## sodium hexachloropalladate(IV) in R-3
r2SCAN+rVV10 results
nearest neighbours (Pd–Cl): 2.33 Å
nearest neighbours (Na–Cl): 2.77 Å

## intermetallic Ru2GaAl in P4/mmm
r2SCAN results
quadrupole coupling size (Ga): 1.85 MHz
highest NQR line (Ga): 0.924 MHz
field gradient Vzz (Al): 0.19 ×10²¹ V/m²
field gradient's asymmetry (Al): 0.00
quadrupole coupling size (Al): 0.691 MHz
highest NQR line (Al): 0.207 MHz

## WYSrBaO6 in P-1
r2SCAN+U results
Neel temperature: 11 K
mean field temperature: 18 K
Curie Weiss temperature: 10 K
magnon bandwidth: 15 meV
fastest magnon speed: 3.7 km/s
slowest magnon speed: 0.53 km/s

## RbCdAlF6 in Imma
r2SCAN results
electron effective mass: 0.64 m_e